Simulation summary

With r²SCAN+rVV10 with HSE06 band edges, we obtain for InSe (0001) (P63/mmc) covered by LaCd (110), lattice match 2 (remark: this method failed a lab check: a barrier's change between two metals on one substrate) a φ_Bn of 0.446 eV and a φ_Bp of 0.676 eV. With r²SCAN with HSE06 band edges, we obtain for a MoIr/ZnO (10-10) stack (remark: this method failed its lab check) a φ_Bn of 0.01 eV and a φ_Bp of 2.49 eV. Calculations on Cmcm CaTi2O4(001) on Pm-3m BaSnO3(100) with r²SCAN+rVV10 with HSE06 band edges (remark: this method failed a lab check: a barrier's change between two metals on one substrate) yield a φ_Bn of -1.23 eV and a φ_Bp of 3.81 eV. Calculations on copper in an interstitial site at the sevenfold interface of a CoSi2(001) film on Si(001) (1.69×10¹⁴ per cm²) with HSE06 (remark: another sort of site lies lower; a lone dopant may differ; an idealized interface; the same calculation in r2SCAN failed its lab check) yield an electron Schottky barrier height of 0.67 eV and a Schottky barrier height for holes of 0.48 eV.